{"formula": "rhombohedral holmium oxide fluoride", "xc": "r2SCAN", "bulk over shear modulus": 2.11, "longitudinal sound speed [km/s]": 5.44, "transverse sound speed [km/s]": 2.93, "mean sound speed [km/s]": 3.27, "Debye temperature [K]": 417, "minimum lattice thermal conductivity [W/(m K)]": 1.2}
{"formula": "monoclinic CsSiTe3", "sg": "Cc", "xc": "r2SCAN+rVV10", "bulk over shear modulus": 1.99, "longitudinal sound speed [km/s]": 2.26, "transverse sound speed [km/s]": 1.24, "mean sound speed [km/s]": 1.38, "Debye temperature [K]": 122, "minimum lattice thermal conductivity [W/(m K)]": 0.23}
{"formula": "monoclinic Y2MgCoO6", "sg": "P21/c", "xc": "r2SCAN+U", "bulk over shear modulus": 2.29, "longitudinal sound speed [km/s]": 7.16, "transverse sound speed [km/s]": 3.76, "mean sound speed [km/s]": 4.21, "Debye temperature [K]": 568, "minimum lattice thermal conductivity [W/(m K)]": 1.7}
{"formula": "Y2NiMnO6", "sg": "P21/c", "xc": "r2SCAN+U", "bulk over shear modulus": 2.08, "longitudinal sound speed [km/s]": 7.32, "transverse sound speed [km/s]": 3.96, "mean sound speed [km/s]": 4.42, "Debye temperature [K]": 594, "minimum lattice thermal conductivity [W/(m K)]": 1.7}
{"formula": "cubic Cu6FeGeSe8", "sg": "F-43m", "xc": "r2SCAN", "remark": "metallic, and in good metals electrons carry most of the heat", "bulk over shear modulus": 3.96, "longitudinal sound speed [km/s]": 4.11, "transverse sound speed [km/s]": 1.78, "mean sound speed [km/s]": 2.02, "Debye temperature [K]": 218, "minimum lattice thermal conductivity [W/(m K)]": 0.56}
{"formula": "cubic BaIrIn3", "sg": "Pm-3m", "xc": "r2SCAN", "remark": "metallic, and in good metals electrons carry most of the heat", "bulk over shear modulus": 2.27, "longitudinal sound speed [km/s]": 3.73, "transverse sound speed [km/s]": 1.97, "mean sound speed [km/s]": 2.20, "Debye temperature [K]": 215, "minimum lattice thermal conductivity [W/(m K)]": 0.46}
{"formula": "MgFe2Al9", "sg": "P6/mmm", "xc": "r2SCAN", "remark": "metallic, and in good metals electrons carry most of the heat", "bulk over shear modulus": 1.32, "longitudinal sound speed [km/s]": 6.89, "transverse sound speed [km/s]": 4.22, "mean sound speed [km/s]": 4.66, "Debye temperature [K]": 551, "minimum lattice thermal conductivity [W/(m K)]": 1.3}
{"formula": "tetragonal CsGa3", "sg": "I-4m2", "xc": "r2SCAN", "bulk over shear modulus": 1.16, "longitudinal sound speed [km/s]": 3.75, "transverse sound speed [km/s]": 2.37, "mean sound speed [km/s]": 2.61, "Debye temperature [K]": 262, "minimum lattice thermal conductivity [W/(m K)]": 0.54}
{"formula": "CuCrSnTe4", "sg": "Imma", "xc": "r2SCAN+rVV10", "remark": "metallic, and in good metals electrons carry most of the heat", "bulk over shear modulus": 2.52, "longitudinal sound speed [km/s]": 3.72, "transverse sound speed [km/s]": 1.90, "mean sound speed [km/s]": 2.12, "Debye temperature [K]": 210, "minimum lattice thermal conductivity [W/(m K)]": 0.46}
{"formula": "orthorhombic Y2InN", "sg": "Cmcm", "xc": "r2SCAN", "remark": "metallic, and in good metals electrons carry most of the heat", "bulk over shear modulus": 1.42, "longitudinal sound speed [km/s]": 5.36, "transverse sound speed [km/s]": 3.23, "mean sound speed [km/s]": 3.57, "Debye temperature [K]": 388, "minimum lattice thermal conductivity [W/(m K)]": 0.88}
{"formula": "triclinic BaFe2Nb4O14", "sg": "P-1", "xc": "r2SCAN+U", "bulk over shear modulus": 1.85, "longitudinal sound speed [km/s]": 4.36, "transverse sound speed [km/s]": 2.44, "mean sound speed [km/s]": 2.72, "Debye temperature [K]": 315, "minimum lattice thermal conductivity [W/(m K)]": 0.78}
{"formula": "monoclinic RbSb", "sg": "P21/c", "xc": "r2SCAN+rVV10", "bulk over shear modulus": 2.48, "longitudinal sound speed [km/s]": 2.46, "transverse sound speed [km/s]": 1.26, "mean sound speed [km/s]": 1.41, "Debye temperature [K]": 122, "minimum lattice thermal conductivity [W/(m K)]": 0.23}
{"formula": "tetragonal Ta5Ga2Sn", "sg": "I4/mcm", "xc": "r2SCAN", "remark": "metallic, and in good metals electrons carry most of the heat", "bulk over shear modulus": 1.95, "longitudinal sound speed [km/s]": 4.87, "transverse sound speed [km/s]": 2.68, "mean sound speed [km/s]": 2.99, "Debye temperature [K]": 344, "minimum lattice thermal conductivity [W/(m K)]": 0.85}
{"formula": "triclinic Y3RhPd", "sg": "P-1", "xc": "r2SCAN", "remark": "metallic, and in good metals electrons carry most of the heat", "bulk over shear modulus": 3.45, "longitudinal sound speed [km/s]": 4.11, "transverse sound speed [km/s]": 1.88, "mean sound speed [km/s]": 2.12, "Debye temperature [K]": 218, "minimum lattice thermal conductivity [W/(m K)]": 0.53}
{"formula": "kesterite Ag2ZnSiSe4", "xc": "r2SCAN", "bulk over shear modulus": 3.60, "longitudinal sound speed [km/s]": 3.82, "transverse sound speed [km/s]": 1.72, "mean sound speed [km/s]": 1.94, "Debye temperature [K]": 200, "minimum lattice thermal conductivity [W/(m K)]": 0.48}
{"formula": "monoclinic Cu4CoGe2S7", "sg": "C2", "xc": "r2SCAN", "bulk over shear modulus": 2.19, "longitudinal sound speed [km/s]": 5.48, "transverse sound speed [km/s]": 2.92, "mean sound speed [km/s]": 3.26, "Debye temperature [K]": 369, "minimum lattice thermal conductivity [W/(m K)]": 0.91}
{"formula": "orthorhombic La2Al3", "sg": "Cmce", "xc": "r2SCAN", "remark": "metallic, and in good metals electrons carry most of the heat", "bulk over shear modulus": 1.86, "longitudinal sound speed [km/s]": 4.64, "transverse sound speed [km/s]": 2.60, "mean sound speed [km/s]": 2.89, "Debye temperature [K]": 292, "minimum lattice thermal conductivity [W/(m K)]": 0.63}
{"formula": "tetragonal Ti4Ag3", "sg": "I4/mmm", "xc": "r2SCAN", "remark": "metallic, and in good metals electrons carry most of the heat", "bulk over shear modulus": 2.56, "longitudinal sound speed [km/s]": 4.98, "transverse sound speed [km/s]": 2.52, "mean sound speed [km/s]": 2.83, "Debye temperature [K]": 327, "minimum lattice thermal conductivity [W/(m K)]": 0.84}
{"formula": "hexagonal Zr5Sn3Sb", "sg": "P63/mcm", "xc": "r2SCAN", "remark": "metallic, and in good metals electrons carry most of the heat", "bulk over shear modulus": 1.60, "longitudinal sound speed [km/s]": 5.15, "transverse sound speed [km/s]": 3.01, "mean sound speed [km/s]": 3.33, "Debye temperature [K]": 352, "minimum lattice thermal conductivity [W/(m K)]": 0.78}
{"formula": "cubic VFe2Ru", "sg": "F-43m", "xc": "r2SCAN", "remark": "metallic, and in good metals electrons carry most of the heat", "bulk over shear modulus": 2.00, "longitudinal sound speed [km/s]": 6.15, "transverse sound speed [km/s]": 3.37, "mean sound speed [km/s]": 3.76, "Debye temperature [K]": 480, "minimum lattice thermal conductivity [W/(m K)]": 1.3}
{"formula": "CrWF6", "sg": "R-3", "xc": "r2SCAN+U", "bulk over shear modulus": 1.28, "longitudinal sound speed [km/s]": 3.44, "transverse sound speed [km/s]": 2.12, "mean sound speed [km/s]": 2.34, "Debye temperature [K]": 297, "minimum lattice thermal conductivity [W/(m K)]": 0.78}
{"formula": "tetragonal V7Pd", "sg": "I4/mmm", "xc": "r2SCAN", "remark": "metallic, and in good metals electrons carry most of the heat", "bulk over shear modulus": 3.07, "longitudinal sound speed [km/s]": 6.36, "transverse sound speed [km/s]": 3.03, "mean sound speed [km/s]": 3.41, "Debye temperature [K]": 428, "minimum lattice thermal conductivity [W/(m K)]": 1.2}
{"formula": "Ti3P-type Ta3Ge", "xc": "r2SCAN", "remark": "metallic, and in good metals electrons carry most of the heat", "bulk over shear modulus": 2.57, "longitudinal sound speed [km/s]": 4.68, "transverse sound speed [km/s]": 2.37, "mean sound speed [km/s]": 2.65, "Debye temperature [K]": 306, "minimum lattice thermal conductivity [W/(m K)]": 0.78}
{"formula": "cubic MnCr2Se4", "sg": "Fd-3m", "xc": "r2SCAN", "bulk over shear modulus": 2.56, "longitudinal sound speed [km/s]": 4.68, "transverse sound speed [km/s]": 2.37, "mean sound speed [km/s]": 2.66, "Debye temperature [K]": 284, "minimum lattice thermal conductivity [W/(m K)]": 0.68}